[r2SCAN with HSE06's shift] non-crystalline Al₀.₅₅Si₀.₄₅O₁.₅₇N₀.₁ (remark: a learned potential made the glass): calculated Tauc gap = 5.843 eV, refractive index at 633 nm = 1.586
[TM] C₉H₇As₃ (space group P1̄, No. 2), at 4 GPa: calculated bandgap = 0.4 eV
[HSE06] Ag₃O₈P₂ (space group P1, No. 1): max abs(m) in Ag atomic spheres = 0.49 μB, max abs(m) in O atomic spheres = 0.14 μB
[OFR2] AlBaZn₂ (space group Cmcm, No. 63) (remark: doubtful: it includes the strain energy of another functional's geometry): E_f = -0.2 eV atom⁻¹